Simulation summary

## Ba₆Bi₇O₂₁ (R3̄, No. 148)
r2SCAN, from the optical spectrum results
free-carrier plasma energy: 3.21 eV

## Pt₂Si₃ (P6₃/mmc, No. 194)
r2SCAN, from the optical spectrum results
free-carrier plasma energy: 6.06 eV

## AgTe₂ (P3̄m1, No. 164), wavelength: 1240, thickness: 10
r2SCAN, from the optical spectrum results
free-carrier plasma energy: 6.85 eV

## Y3Bi2Te (Immm), wavelength: 1550, thickness: 10
r2SCAN, from the optical spectrum results
free-carrier plasma energy: 3.76 eV

## YNiGeSi (Cmcm, No. 63)
r2SCAN, from the optical spectrum results
free-carrier plasma energy: 4.73 eV

## Li₁₁Ga₂Al₇ (R3̄m, No. 166)
r2SCAN, from the optical spectrum results
free-carrier plasma energy: 3.91 eV

## Ti4CO5 (C2/m)
r2SCAN+rVV10, from the optical spectrum results
free-carrier plasma energy: 2.53 eV

## Nd₂IrAg (P2₁/m, No. 11)
r2SCAN, from the optical spectrum results
free-carrier plasma energy: 3.68 eV

## Zr5Zn4 (P63/mcm)
r2SCAN, from the optical spectrum results
free-carrier plasma energy: 2.18 eV

## Ba₂CuGa (R3m, No. 160)
r2SCAN, from the optical spectrum results
free-carrier plasma energy: 2.45 eV

## PrRuAl₄ (Pmma, No. 51)
r2SCAN, from the optical spectrum results
free-carrier plasma energy: 3.56 eV

## Bi₂In₂Te₅ (P3̄m1, No. 164)
r2SCAN, from the optical spectrum results
free-carrier plasma energy: 3.14 eV